Computed values

Within HSE06, a La3AuSiS7(11-20) slab [P63] (La termination above S, La and 2 S, from the bulk band edges) is found to have a surface electron affinity of 2.00 eV.

a HgGa4P4Se(11-20) slab [R3m] (HgGa4P4Se termination above HgGa4P4Se, from the bulk band edges) was studied in HSE06, where its surface electron affinity equals 3.77 eV.

Within HSE06, a Cs4MnAs2S8(001) slab [P-1] (Cs termination above MnS, from the bulk band edges) is found to have a surface electron affinity of 1.65 eV.

Within r²SCAN+rVV10, a LaSeCl(100) slab [Pnma] (Se termination above Cl, from the bulk band edges) is found to have a surface electron affinity of 5.05 eV.

Within PBEsol, an isolated sheet of MgSnGe2O6 [R3] (2-layer) (remark: doubtful) is found to have a surface electron affinity of 2.67 eV.

Within r2SCAN, a BaSi6N8(110) slab [Imm2] (a half-occupied layer of Ba termination above N, from the bulk band edges) is found to have a surface electron affinity of 0.48 eV.

a magnesium tin nitride(110) slab [I-42d] (5.1 Å thick layer) was studied in TPSS, where its surface electron affinity equals 4.13 eV.

a C12H8Hg2I4N6(111) slab [P-1] (I (out of C2N2I) termination above I, from the bulk band edges) was studied in r²SCAN+rVV10, where its surface electron affinity equals 5.66 eV.

Within r²SCAN+U, a Mn2Sn3O8(100) slab [C2/m] (Mn termination above 2 O, from the bulk band edges) is found to have a surface electron affinity of 3.87 eV.

a Ba3Se4I2(110) slab [C2/c] (BaI termination above Se, from the bulk band edges) was studied in HSE06, where its surface electron affinity equals 2.12 eV.

Within HSE06, a CaLa2TiO6(111) slab [P21/c] (O termination above O and 2 O, from the bulk band edges) is found to have a surface electron affinity of 1.73 eV.

an ordered GeSe0.25S0.75(001) slab [P-1] (2 Ge termination above 2 S, from the bulk band edges) was studied in r²SCAN+rVV10, where its surface electron affinity equals 3.69 eV.